Simulation summary

## Ta₂Pd₃Se₈ (Pbam, No. 55), As at the Se position, 4g site at (0.03, 0.84, 0), under growth conditions most favorable to the defect
r²SCAN with HSE06 band edges results
formation energy with Fermi level at valence band top (charge +1): 1.52 eV
formation energy with Fermi level at valence band top (charge 0): 1.25 eV
formation energy with Fermi level at valence band top (charge -1): 1.74 eV

## MgZn2As2 (P-3m1)
r²SCAN+rVV10 results
net moment: 0.00 μB per atom

## antifluorite magnesium methanide
TASK results
calculated band gap: 1.35 eV

## MoMn₂ (Fd-3m, No. 227)
r2SCAN results
permittivity at 633 nm (ε1): 5.8
permittivity at 633 nm (ε2): 32